Calculated properties

Sm<sub>2</sub>Te<sub>3</sub> (Pnma, #62)
functional: r2SCAN
remark: 4f moments left out
magnetic moment per formula unit: 0.00 μB

ScCo<sub>2</sub>Sn (Pm-3m, #221)
functional: SOGGA
remark: another spin order may be lower
magnetic moment per formula unit: 1.19 μB

MnNiS<sub>2</sub> (Imma, #74)
functional: LDA
remark: another spin order may be lower
magnetic moment per formula unit: 3.16 μB

Mn2Ga9 (P21/c)
functional: r2SCAN
magnetic moment per formula unit: 0.00 μB

Ba<sub>6</sub>Mo<sub>3</sub>O<sub>14</sub> (P3, #143)
functional: r²SCAN+U
magnetic moment per formula unit: 0.00 μB

NeCoF3 (I4/mcm)
functional: r²SCAN+U
magnetic moment per formula unit: 0.00 μB

Na<sub>3</sub>Dy<sub>4</sub>Cu<sub>24</sub>NiO<sub>32</sub> (R-3, #148)
functional: r²SCAN+U
remark: 4f moments left out; the magnetic order is undecided
magnetic moment per formula unit: 0.66 μB

FeGe<sub>16</sub>Si<sub>6</sub>O<sub>44</sub>(PO<sub>4</sub>) (C2, #5)
functional: HSEsol
remark: the magnetic order is undecided
magnetic moment per formula unit: 5.00 μB